First-principles data

Within r²SCAN, TbNiIn2 in Cmcm is found to have an average vibrational frequency of the terbium atoms of 93 1/cm, an average vibrational frequency of the nickel atoms of 155 1/cm and an average vibrational frequency of the indium atoms of 119 1/cm.